With r2SCAN meta-GGA, we obtain for trigonal Hf$_{2}$O (P$\bar{3}$m1) a minimum over directions of the r2SCAN phonon-limited resistivity ρ at 300 K of 14.45 μΩ·cm, a ρ$_{max}$/ρ$_{min}$ over crystal directions in r2SCAN of 2.11, a Ziman resistivity ρ$_{e}$-ph at T = 77 K (r²SCAN) of 2.97 μΩ·cm, a phonon-limited temperature coefficient of resistivity α (r2SCAN, 300 K) of 0.382 % per K, a Drude relaxation time at 300 K (r2SCAN) of 11.6 fs and an intraband plasma energy at the r2SCAN level of 4.36 eV.